DFT results

Gd3CuSnS7 in P63, at 300 K by DFT (r2SCAN) → a-axis κ<sub>ph</sub> within one 100 nm crystallite 0.80 W/mK, b-axis lattice thermal conductivity of a single 100 nm grain 0.80 W/mK, lattice contribution to the thermal conductivity along c within one grain of size 100 nm 1.0 W/mK
YCu<sub>3</sub>S<sub>3</sub> in P-31m, at 300 K by DFT (r2SCAN) → a-axis κ<sub>ph</sub> within one 100 nm crystallite 1.2 W/mK, b-axis lattice thermal conductivity of a single 100 nm grain 1.2 W/mK, lattice contribution to the thermal conductivity along c within one grain of size 100 nm 1.0 W/mK
Ca<sub>4</sub>TiN<sub>4</sub> in P-1, at 300 K by DFT (r2SCAN) → a-axis κ<sub>ph</sub> within one 100 nm crystallite 3.6 W/mK, b-axis lattice thermal conductivity of a single 100 nm grain 3.4 W/mK, lattice contribution to the thermal conductivity along c within one grain of size 100 nm 3.4 W/mK
KErTe<sub>2</sub> in R-3m, at 300 K by r2SCAN+rVV10 → a-axis κ<sub>ph</sub> within one 100 nm crystallite 3.0 W/mK, b-axis lattice thermal conductivity of a single 100 nm grain 3.0 W/mK, lattice contribution to the thermal conductivity along c within one grain of size 100 nm 1.6 W/mK